Simulation summary

Q: What does HSE give for Er2Co(SO4)2(TeO3)2 (space group P-1)?
A: The electronic contribution to the dielectric constant is 3.19, the optical refractive index is 1.79, the birefringence Δn is 0.100, the normal-incidence reflectance below the band gap is 0.080 and the electronic contribution to the polarizability is 28.3 Å³ per formula unit.